DFT-HSE06 gives the neutral point defect W_{Mo} (site 2 of 2) in WMo₃Se₈ (space group Imm2) (24-atom cell, μ_i = μ_i(pure element)) (remark: doubtful: it includes the strain energy of another functional's geometry) a defect formation energy of 0.37 eV.
DFT-HSE06 predicts that the neutral point defect Rh_{Y} (site 1 of 2) in MgY₃Ir₂RhZn₂ (space group Amm2) (36-atom cell, μ_i = μ_i(pure element)) (remark: doubtful: it includes the strain energy of another functional's geometry) has a defect formation energy of 2.52 eV.
DFT-PBEsol gives a neutral O vacancy (next to 1 Fe and 1 Mn) in Sr2MnFeO6 (space group P4/mmm) (40-atom cell, from the pure elements) a defect formation energy of 1.85 eV.
DFT-r2SCAN predicts that the neutral point defect V_{P} in Ge₃Si₂O(PO₄)₆ (space group P3̄1c) (P-rich limit) has a defect formation energy of 13.00 eV.
DFT-r2SCAN predicts that a neutral Ga vacancy in ZnInGaSnN4 (space group I-4) (Ga-rich) has a defect formation energy of 6.57 eV.
PET-OMat-S (machine-learned potential) gives a neutral Sn-on-Se antisite (site 2 of 4) in Pb4SnSe4Te (space group Cm) (30-atom cell, from the pure elements) a defect formation energy of 2.46 eV.
vdW-DF-cx predicts that the neutral point defect Rh_{La} in La₂Rh₃Al (space group R3̄m) (24-atom cell, μ_i = μ_i(pure element)) (remark: doubtful: it includes the strain energy of another functional's geometry) has a defect formation energy of 2.29 eV.
r2SCAN+rVV10 predicts that a neutral Sc vacancy in NiAs-type ScTe (space group P63/mmc) (Sc-rich) has a defect formation energy of 0.47 eV.
mBEEF predicts that the neutral point defect V_{Zr} (next to 4 Mg and 8 Zr) in MgZr₃ (space group P4/mmm) (36-atom supercell, Mg-rich conditions) (remark: doubtful: it includes the strain energy of another functional's geometry) has a defect formation energy of 1.96 eV.
DFT (LDA) gives the neutral point defect Sb_{Cd} in CdSb₂ (space group I4₁22) (24-atom supercell, Cd-rich conditions) (remark: doubtful: it includes the strain energy of another functional's geometry) a defect formation energy of 0.90 eV.
DFT-PBEsol gives the neutral point defect Scᵢ in Sc₅CO₅ (space group C2/m) (33-atom cell, μ_i = μ_i(pure element)) a defect formation energy of -1.27 eV.
DFT-r2SCAN predicts that a neutral Y vacancy in Gd11Y5O24 (space group C2) (site 2b at 0 0.93 0.5, Y-rich) has a defect formation energy of 13.71 eV.
r2SCAN+D3(BJ) predicts that the neutral point defect V_{Ta} (site 2 of 2) in TiTa₂Nb₃C₃ (space group R3) (36-atom cell, μ_i = μ_i(pure element)) has a defect formation energy of 5.71 eV.
DFT-r2SCAN gives the neutral point defect V_{In} (site 1 of 2) in CrAu₁₂In₃ (space group P4/mmm) (32-atom cell, μ_i = μ_i(pure element)) a defect formation energy of 0.72 eV.
DFT-PBEsol predicts that the neutral point defect V_{O} (site 3 of 5) in MgSn₂O₅ (space group Cmc2₁) (32-atom cell, μ_i = μ_i(pure element)) has a defect formation energy of 4.02 eV.
DFT-r2SCAN predicts that the neutral point defect V_{Ga} in MgPdGa (space group P6̄2m) (Ga-rich limit) has a defect formation energy of 1.39 eV.
SevenNet-0 (machine-learned potential) predicts that the neutral point defect V_{Al} (next to 6 Al, 3 Cu and 3 Ni) in Ni₂CuAl₂ (space group R3m) (35-atom cell, μ_i = μ_i(pure element)) has a defect formation energy of 1.14 eV.
DFT-r2SCAN predicts that the neutral point defect V_{O} in α-strontium metasilicate (space group C2/c) (8f position, fractional coordinates 0.11, 0.31, 0.75, oxygen-rich environment) has a defect formation energy of 5.84 eV.
r2SCAN+rVV10+SOC gives the neutral point defect Hᵢ in Sr₂MgIr₄Ge₃ (space group P4̄m2) (30-atom cell, μ_i = μ_i(pure element)) (remark: doubtful: it includes the strain energy of another functional's geometry) a defect formation energy of -0.02 eV.
SevenNet-0 (machine-learned potential) predicts that a neutral Cd vacancy (12-fold site) in YbCd2 (space group P63/mmc) (36-atom cell, Yb-rich) has a defect formation energy of 0.25 eV.
DFT-r2SCAN predicts that a neutral H interstitial in RuIrO4 (space group I41md) (24-atom cell, from the pure elements) has a defect formation energy of 0.01 eV.
DFT-r2SCAN gives the neutral point defect V_{F} in Ag₂OF₂ (space group C2/m) (F-rich chemical potentials, position 4i, (x, y, z) = (0.31, 0, 0.38)) a defect formation energy of 2.74 eV.
DFT-r2SCAN gives the neutral point defect V_{Li} in lithium tantalate (space group P1̄) (Li-rich limit) a defect formation energy of 5.65 eV.
PET-OMAD-S (machine-learned potential) predicts that a neutral Te vacancy (next to 2 Pb and 4 Sn) in PbSnSTe (space group P-1) (32-atom cell, from the pure elements) has a defect formation energy of 1.71 eV.